DFT results

## TlBi2B5O12 [Pnma]
HSE06+D3 results
total magnetic moment: 0.00 μB/formula unit

## tetragonal CoMnSe2 [P-4m2, #115]
r2SCAN+rVV10 results
total magnetic moment: 2.0 μB per formula unit

## monoclinic K2Ba(VO)2(P2O7)2 [Cm, #8]
r2SCAN+U results
remark: the magnetic order is undecided
magnetic moment per formula unit: 0.00 μB

## cubic Ba2ZrMnO6 [Fm-3m, #225]
mBJ results
remark: not the ground state
magnetic moment: 3.0 μB per formula unit